PBEsol predicts that cubic BAs has an electron effective mass of 0.29 mₑ.